DFT results

* La3Mg2Au3In in Amm2: r2SCAN La 5d PDOS per atom integrated over occupied states 2.4, centroid of the occupied La 5d PDOS (EF = 0) -2.12 eV, La 4f PDOS per atom integrated over occupied states 0.2, centroid of the occupied La 4f PDOS (EF = 0) -1.68 eV, Au 5d PDOS per atom integrated over occupied states 9.6, centroid of the occupied Au 5d PDOS (EF = 0) -5.01 eV
* Cu3(AsF6)F6 in Im-3m: r2SCAN Cu 3d PDOS per atom integrated over occupied states 8.9, centroid of the occupied Cu 3d PDOS (EF = 0) -2.62 eV, As 4s PDOS per atom integrated over occupied states 0.6, centroid of the occupied As 4s PDOS (EF = 0) -11.87 eV, As 4p PDOS per atom integrated over occupied states 0.9, centroid of the occupied As 4p PDOS (EF = 0) -8.08 eV